Within MN12-SX, AuLaO2 (Pnnm, no. 58) (+0.5% (010) biaxial strain) is found to have a computed energy gap of 3.49 eV.
Within DFT-r2SCAN, Ca2O5W (Pnma, no. 62) is found to have a nearest-neighbour W–O distance of 1.84 angstrom and a nearest-neighbour Ca–O distance of 2.27 angstrom.
Within DFT-r2SCAN, Ti4NbGe3 (I4/mcm) is found to have a single-crystal elastic constant C11 of 304 GPa, a single-crystal elastic constant C12 of 97.5 GPa, a single-crystal elastic constant C13 of 77.0 GPa, a single-crystal elastic constant C33 of 232 GPa, a single-crystal elastic constant C44 of 46.0 GPa and a single-crystal elastic constant C66 of 111 GPa.
Within G0W0@r2SCAN, AsNaS4Zn (I-4, no. 82) (start: r²SCAN) is found to have a minimum direct G0W0 band gap (r2SCAN starting point) of 4.09 eV and a lowest direct bandgap relative to the fundamental bandgap (one-shot GW from r2SCAN) of 0.20 eV.
Within OFR2, D022 titanium trialuminide (I4/mmm, no. 139) is found to have a ΔEf of -0.41 eV/atom. Experiment gives it a formation enthalpy of -142.3 kJ/mol (γ).
a Ca2RhZn3(01-12) slab (R-3m, no. 166) (top layer Ca, then RhZn) was studied in DFT-r2SCAN, where its workfunction equals 2.57 eV.
Within DFT-r2SCAN, Ga2LaSn (P4/mmm, no. 123) is found to have a partial DOS of La 5d states at EF per eV and La atom of 0.52, a partial DOS of La 4f states at EF per eV and La atom of 0.15, a partial DOS of Ga 4s states at EF per eV and Ga atom of 0.13, a partial DOS of Ga 4p states at EF per eV and Ga atom of 0.37, a partial DOS of Sn 5s states at EF per eV and Sn atom of 0.052 and a partial DOS of Sn 5p states at EF per eV and Sn atom of 0.43.
Sr2ZnGe2OS6 (P-421m) was studied in DFT-r2SCAN, where its dimensionless Fröhlich coupling strength for electrons equals 1.16, its polaron binding energy E_pol (electron) equals 42 meV, its polaronic electron mass equals 0.37 m₀, its hole Fröhlich coupling constant equals 3.42 and its Eb (hole polaron) equals 127 meV.
Co2MnGa(111)/Pt6Si5(001) was studied in r2SCAN+rVV10, where its work of interfacial separation equals 4.53 J/m2, its minimum distance across the interface d_min equals 2.14 angstrom and its contact potential difference (CPD) equals -1.02 eV.
Within DFT-r2SCAN, C2Nb2Sc (C2/c, no. 15) is found to have an intensity reflection coefficient at 450 nm of 42 %, an intensity reflection coefficient at 550 nm of 46 %, an intensity reflection coefficient at 633 nm of 49 % and an intensity reflection coefficient at 650 nm of 50 %.
AlCl4Hg (P-1, no. 2) was studied in r2SCAN+rVV10, where its ⟨q_Bader⟩(Hg) equals 0.57 e, its ⟨q_Bader⟩(Al) equals 2.46 e and its ⟨q_Bader⟩(Cl) equals -0.76 e.
Within DFT-r2SCAN, ClHoO3Se (Pnma, no. 62) is found to have a Vzz(Se) of -36.1 ×10²¹ V/m², an asymmetry parameter of the electric field gradient at Se of 0.17, a Vzz(Cl) of 5.46 ×10²¹ V/m², an asymmetry parameter of the electric field gradient at Cl of 0.32, an unsigned quadrupole coupling constant (QCC) of Cl of 10.8 MHz and a frequency of the uppermost Cl NQR line of 5.49 MHz.
Within DFT-r2SCAN, hcp Ru (P63/mmc) is found to have a L* (CIELAB colour) of 88, an a* value of -3, a CIELAB b* (+ yellow, − blue) of -2 and a chroma C* of 3.
the interface of Sr0.5Pb0.5Sn0.5Ti0.5O3 with BaGe0.25Sn0.75O3, coherently strained to (001)-oriented KNbO3 was studied in a dielectric-dependent hybrid+SOC (remark: this method failed a lab check: barrier for electrons), where its barrier height for electrons going from the first layer to the second layer equals -1.867 eV.
Bi4NiPt (P2/m, no. 10) was studied in r2SCAN+rVV10, where its volume-normalised absorption cross-section of a small spherical particle in water over 400–700 nm equals 14 μm²/μm³ and its volume-normalised absorption cross-section of a small spherical particle in water over 700–1350 nm equals 4.4 μm²/μm³.
Within DFT-r2SCAN, Sc4SiTe3 (P2/c, no. 13) is found to have a ΔEf of -1.24 eV/atom.
The (001) surface of AgSbSe (P21/c) was studied in r2SCAN+rVV10, where its E_vac − E_VBM equals 4.78 eV.
an As3Pd4Sr2(100) slab (I-4m2, no. 119) (6.4 Å thick film) was studied in PET-OMAD-S (machine-learned potential), where its surface formation energy equals 1.05 J/m2.
Y2Zn3Ga2 (C2/m) was studied in DFT-r2SCAN, where its single-crystal elastic constant C46 equals -9.3 GPa.
Nb3O6Ti (R-3, no. 148) was studied in r2SCAN+U, where its single-crystal elastic constant C11 equals 263 GPa, its single-crystal elastic constant C12 equals 110 GPa, its single-crystal elastic constant C13 equals 116 GPa, its single-crystal elastic constant C33 equals 264 GPa, its single-crystal elastic constant C44 equals 97.8 GPa and its single-crystal elastic constant C14 equals 25.9 GPa.
(C4H8N10)Cl2·2H2O (P-1) was studied in r2SCAN+rVV10 shifted to the HSE06 gap, where its static refractive index n(0) equals 1.76, its ε∞ equals 3.09, its refractive index at a wavelength of 589 nm equals 1.82, its birefringence Δn at long wavelengths equals 0.436, its Δn at 589 nm equals 0.537 and its Abbe value equals 14.
Ga3HfIr2Ru2 (I-42d, no. 122) was studied in r2SCAN+rVV10, where its total magnetic moment per atom equals 0.00 Bohr magnetons per atom.
Al5Hf (Cmmm, no. 65) (under uniaxial strain of +2% in the [001] direction, other dimensions fixed) was studied in DFT-r2SCAN, where its min. optical phonon freq. at Γ (imag. as negative) equals 156.1 cm-1.
Within DFT-r2SCAN, KNaO4Os (I-4, no. 82) is found to have a min. optical phonon freq. at Γ (imag. as negative) of 105.1 cm-1, a mean high-frequency relative permittivity of 2.531 and an orientationally averaged refractive index in the long-wavelength limit of 1.591.